First-principles data

AMSET (on r²SCAN's bands) predicts that gallium aluminum nitride (Ga<sub>3</sub>AlN<sub>4</sub>) [Pm] has an electron mobility (μ<sub>e</sub>) of the cell's absorber of 1217.1 cm² V⁻¹ s⁻¹ and a hole mobility in the cell of 76.5 cm² V⁻¹ s⁻¹.